DFT results

With r2SCAN+rVV10, we obtain for Pmmn RuB2(001) on R3c LiNbO3(11-20) (remark: this method failed a lab check: work of separation) a work of separation of 1.75 J/m².

Calculations on rhombohedral indium monoselenide (0001) covered by Ba₂ZnSb₂(011), fit 2 with r2SCAN+rVV10 yield a work of separation of 0.318 J/m², a shortest distance across of 3.28 Å and an interface dipole of -0.691 eV.

Calculations on silver gallium sulfide (101) covered by platinum(110) with r2SCAN+rVV10 (remark: this method failed a lab check: work of separation) yield a work of separation of 2.06 J/m².

With r2SCAN+rVV10, we obtain for cubic carbon(100) covered by potassium iodide (100) a work of separation of 0.363 J/m², a shortest distance across of 3.32 Å and an interface dipole of -0.622 eV.

Calculations on Bi₂OS₂(001) covered by InGaP₂(001) [zincblende (100)] with r2SCAN+rVV10 yield a work of separation of 0.64 J/m² and a shortest distance across of 2.98 Å.

With r2SCAN+rVV10, we obtain for tantalum hemicarbide (0001) covered by YRh₂(111) a work of separation of 4.09 J/m², a shortest distance across of 2.63 Å and a contact potential of -1.70 eV.

With r2SCAN+rVV10, we obtain for Na(110) on N-ended Ti3AlN(001) (antiperovskite structure) a work of separation of 0.87 J/m², a work of adhesion (at most twice the metal's surface energy) of 0.53 J/m², a contact angle of 0 degrees and a spacing of 2.54 Å.

Calculations on Fm-3m Al(100) on Pca21 ZrO2(100) with r2SCAN+rVV10 (remark: this method failed a lab check: work of separation) yield a work of separation of 1.16 J/m².

Calculations on hexagonal boron nitride (0001) covered by titanium digermanide (010) with r2SCAN+rVV10 (remark: this method failed a lab check: work of separation) yield a work of separation of 0.32 J/m².

Calculations on the interface between CuZn(110) and B-type pentoxide-structured niobium pentoxide (100) with r2SCAN+rVV10 (remark: this method failed a lab check: a work of adhesion's change between two substrates) yield a work of separation of 0.65 J/m², a work of adhesion (at most twice the metal's surface energy) of 0.65 J/m² and a contact angle of 127 degrees.

With r2SCAN+rVV10, we obtain for tin monoxide (001) covered by YCuS₂(101) a work of separation of 0.48 J/m², a shortest distance across of 2.58 Å and an interface dipole of 0.58 eV.

With r2SCAN+rVV10, we obtain for the interface between scandium trialuminide (111) and monoclinic tungsten trioxide-structured tungsten trioxide (010) (remark: this method failed its lab check) a work of separation of 1.67 J/m², a work of adhesion (at most twice the metal's surface energy) of 1.67 J/m² and a contact angle of 83 degrees.

Calculations on strontium oxide (100) covered by magnesium bromide (0001) with r2SCAN+rVV10 yield a work of separation of 0.24 J/m², a shortest distance across of 3.40 Å and an interface dipole of -0.18 eV.

With r2SCAN+rVV10, we obtain for zirconium(0001) covered by palladium silicide (0001) a work of separation of 4.16 J/m², a shortest distance across of 2.76 Å and a contact potential of 0.14 eV.

With r2SCAN+rVV10, we obtain for cadmium cyanamide (011̄2) covered by RbHgF₃(110) a work of separation of 0.856 J/m², a shortest distance across of 2.17 Å and an interface dipole of 0.409 eV.

With r2SCAN+rVV10, we obtain for the interface between osmium(0001) and hafnium oxide (100) (polar orthorhombic hafnia type) (remark: this method failed a lab check: a work of adhesion's change between two substrates) a work of separation of 1.71 J/m², a work of adhesion (at most twice the metal's surface energy) of 1.71 J/m² and a contact angle of 122 degrees.

With r2SCAN+rVV10, we obtain for MnGa(001) covered by nickel(100) a work of separation of 4.89 J/m² and a shortest distance across of 2.35 Å.

With r2SCAN+rVV10, we obtain for cubic zirconia(111) covered by boron subarsenide (0001) a work of separation of 2.22 J/m², a shortest distance across of 1.39 Å and an interface dipole of 1.15 eV.

With r2SCAN+rVV10, we obtain for calcium magnesium nitride (0001) covered by potassium selenide (111) a work of separation of 0.231 J/m², a shortest distance across of 2.93 Å and an interface dipole of -1.27 eV.

Calculations on titanium dioxide (100) (P4₂/mnm) covered by lead zirconate (011) with r2SCAN+rVV10 yield a work of separation of 1.04 J/m², a shortest distance across of 1.75 Å and an interface dipole of -0.959 eV.

With r2SCAN+rVV10, we obtain for zinc gallate (100) covered by monoclinic alumina(100) a work of separation of 1.53 J/m², a shortest distance across of 1.80 Å and an interface dipole of 0.44 eV.

With r2SCAN+rVV10, we obtain for CuPd(110) on HfO2(111) (baddeleyite structure) (remark: this method failed a lab check: a work of adhesion's change between two substrates) a work of separation of 1.29 J/m², a work of adhesion (at most twice the metal's surface energy) of 1.29 J/m² and a contact angle of 110 degrees.

Calculations on ruthenium monosilicide (100) covered by osmium monosilicide (100) with r2SCAN+rVV10 yield a work of separation of 5.36 J/m², a shortest distance across of 2.37 Å and an interface dipole of 0.214 eV.

Calculations on potassium telluride (111) covered by Pd₅B₂(100) with r2SCAN+rVV10 (remark: this method failed a lab check: work of separation) yield a work of separation of 0.954 J/m².

With r2SCAN+rVV10, we obtain for RbLaO₂(0001) covered by tantalum pentoxide (110) a work of separation of 0.364 J/m², a shortest distance across of 2.78 Å and an interface dipole of 1.75 eV.

With r2SCAN+rVV10, we obtain for titanium carbide (100) covered by yttrium phosphide (100), fit 2 a work of separation of 0.926 J/m², a shortest distance across of 2.66 Å and a contact potential of -0.554 eV.

Calculations on Pm-3m HoHg(110) on Ama2 Sr2GeSe4(010) with r2SCAN+rVV10 (remark: this method failed a lab check: work of separation) yield a work of separation of 1.91 J/m².

Calculations on lanthanum hafnate (110) covered by strontium pyroborate (001) with r2SCAN+rVV10 yield a work of separation of 1.15 J/m², a shortest distance across of 2.10 Å and an interface dipole of -0.41 eV.

Calculations on lead(111) covered by sodium(110) with r2SCAN+rVV10 yield a work of separation of 0.769 J/m², a shortest distance across of 3.12 Å and a contact potential of -0.766 eV.

With r2SCAN+rVV10, we obtain for ScPd₃(111) covered by palladium silicide (112̄1) a work of separation of 3.48 J/m², a shortest distance across of 2.29 Å and a contact potential of 0.56 eV.

With r2SCAN+rVV10, we obtain for iridium oxide (101) covered by Nb₄AlC₃(0001) a work of separation of 5.29 J/m², a shortest distance across of 1.93 Å and a contact potential of -0.77 eV.

With r2SCAN+rVV10, we obtain for NaTmS₂(101̄4) covered by silver(100), fit 2 (remark: this method failed a lab check: work of separation) a work of separation of 0.785 J/m².